Formula	Symmetry	Functional	Remark	Total magnetic moment per formula unit [μB]
iron(III) titanate	#36	PBE	-	0.00
Hg7Au3	#12	r2SCAN	-	0.00
YVO3	Imma	r²SCAN+rVV10	other calculations of this phase find no net moment	2.0
Bi5Se2S3I5	#8	r²SCAN+D4	-	0.00
La2O3	P21/m	r2SCAN	-	0.00
Mn2GdSr3O8	#38	r2SCAN	the magnetic order is undecided	0.00
TiGeO4	I-4m2	HSE06	-	0.00
Au2Pt3Ca5As5	#187	r²SCAN+rVV10	-	0.00
CuNaKRbF6	#216	DD-RSH-CAM	another spin order may be lower	2.0
FeRuTa2	#123	r2SCAN	another spin order may be lower	1.53
B4CN3	P-43m	r2SCAN	-	0.00
RuCrSr2O6	#123	r²SCAN+U	-	0.00
Ni2Yb	#227	r2SCAN	-	0.6
BiAuO(SO4)	P-421m	r²SCAN+rVV10	-	0.00
Cs2TeCl4F2	#139	r²SCAN+rVV10	-	0.00
Sc4Se2S	#65	r2SCAN	-	0.00
W2TaScC4	#58	r2SCAN	-	0.00
Fe2USi2	#139	SOGGA	-	0.26
PdSr2O3	#71	r²SCAN+rVV10	-	0.00
SnLu2Br8	#3	optB86b-vdW	-	0.00
As3F13	#1	r²SCAN+D4	-	0.00
1T-niobium(IV) telluride	-	r²SCAN+rVV10	the magnetic order is undecided	0.00
TaPt6Zn	P4/mmm	r2SCAN	-	0.00
Ga2Ce	#227	PBE	-	0.95